We ran HSE06 with spin-orbit coupling on ordered GeTe0.25Se0.75 (R3m) and found that its CBM spin splitting (HSE06) is 5 meV, its energy gap Eg from the HSE06 hybrid functional with spin–orbit interaction is 0.23 eV, its HSE06 VB-edge uniaxial spin fraction is 50 %, its HSE06 spin splitting at the valence band maximum is 221 meV, its coefficient of the k-linear term in the valence-band-edge spin splitting calculated with HSE06 is 1.78 eV Å and its coefficient of the k-linear term in the conduction-band-edge spin splitting calculated with HSE06 is 0.26 eV Å.